DFT results

Y2ScTe4 (C2/m) | r2SCAN+rVV10 | net magnetic moment 0.00 μB per formula unit
Na2CaCl4 (Imma) | DFT (r2SCAN) | net magnetic moment 0.00 μB per formula unit